DyGa<sub>4</sub>Ti<sub>2</sub> (I4/mmm, No. 139) | DFT (r2SCAN) | nearest neighbours (Ga–Ga) 2.59 Å | nearest neighbours (Ti–Ti) 2.77 Å | nearest neighbours (Dy–Ga) 2.88 Å
H<sub>2</sub>Li<sub>2</sub>MnO<sub>10</sub>P<sub>2</sub>V (P-1, No. 2) | r2SCAN+U | energy of formation -2.3 eV/atom
alpha-Si<sub>4</sub>Zr<sub>5</sub> | DFT (r2SCAN) | bulk modulus 140 GPa
CdRuGa (Cmcm) | PET-OMat-S (machine-learned potential) | volume 18 Å³/atom
Cl<sub>6</sub>GdIn (C2, No. 5) | r2SCAN+rVV10 | energy above hull 47 meV/atom | cohesive energy 3.88 eV/atom | density 3.55 g/cm³
CaInMgSn (Pmmm, No. 47) | DFT (r2SCAN) | field gradient Vzz (Ca) 0.41 ×10²¹ V/m² | field gradient's asymmetry (Ca) 0.78 | quadrupole coupling size (Ca) 0.401 MHz | highest NQR line (Ca) 0.080 MHz | field gradient Vzz (Mg) -0.21 ×10²¹ V/m² | field gradient's asymmetry (Mg) 0.30
Cs<sub>3</sub>NbOS<sub>3</sub> (R3m, No. 160) | r2SCAN+rVV10 | distance to the next valence band 0.17 eV
Cl<sub>8</sub>CsCuMn<sub>2</sub> (P-3, No. 147) | hybrid DFT (HSE06) | theoretical band gap 0.8 eV
I<sub>4</sub>K<sub>2</sub>Pb (Cmmm, No. 65) | r2SCAN+rVV10 | energy of formation -1.3 eV/atom
CdLi<sub>2</sub>SiTe<sub>4</sub> (I-42m, No. 121) | vdW-DF-cx | bulk modulus 29 GPa
ClTeY, 2D sheet | hybrid DFT (HSE06) (remark: doubtful) | ionization energy 6.6 eV
F<sub>6</sub>FeNi<sub>2</sub> (P4<sub>2</sub>/mnm, No. 136) | harmonic phonons (r2SCAN+U, with PBEsol+U's Born charges) | lowest optical phonon at Γ (negative if imaginary) by r2SCAN+U 61 cm⁻¹ | highest phonon at Γ without the LO shift by r2SCAN+U 527 cm⁻¹ | lowest phonon among the waves that double the cell (negative if imaginary) by r2SCAN+U 51 cm⁻¹ | most imaginary phonon (negative, or 0 if there is none) by r2SCAN+U 0 cm⁻¹ | top of the phonon spectrum by r2SCAN+U 542 cm⁻¹ | mean phonon frequency by r2SCAN+U 281 cm⁻¹
Ga<sub>3</sub>GeNi<sub>12</sub> (P4/mmm, No. 123) | DFT (r2SCAN) | energy of formation -0.3 eV/atom
BaSb<sub>2</sub>Sc<sub>2</sub> (I4/mmm, No. 139) | r2SCAN+rVV10 | log moment slope with log volume 0.23 | hydrostatic bulk modulus 40.1 GPa
AlCu<sub>7</sub> (Fm-3m, No. 225) | DFT (r2SCAN) | shear modulus 55.9 GPa | Young's modulus 150 GPa | Poisson ratio 0.34 | density 8.32 g/cm³ | hydrostatic bulk modulus 156 GPa | universal anisotropy index 2.3
CoFPZn (Pnma, No. 62) | r2SCAN+rVV10 | volume 13 Å³/atom